First-principles data

Within r2SCAN, BaFe2S3 [Pm] is found to have a bulk modulus of 40 GPa.
IrRh4Ca2B4 [Fmmm] was studied in r2SCAN, where its mean Bader charge (Ca) equals 1.43 e, its mean Bader charge (Rh) equals -0.44 e, its mean Bader charge (Ir) equals -0.86 e and its mean Bader charge (B) equals -0.06 e.
CeNaRbF6 [P-31c] was studied in r2SCAN, where its field gradient Vzz (Rb) equals -0.81 ×10²¹ V/m², its field gradient's asymmetry (Rb) equals 0.00, its quadrupole coupling size (Rb) equals 2.62 MHz, its highest NQR line (Rb) equals 1.31 MHz, its field gradient Vzz (Na) equals 0.28 ×10²¹ V/m² and its field gradient's asymmetry (Na) equals 0.00.
NpBaO4 [Pbcm] was studied in r2SCAN+rVV10, where its density equals 7.73 g/cm³, its energy above competing phases equals -74 meV/atom and its cohesive energy equals 6.41 eV/atom.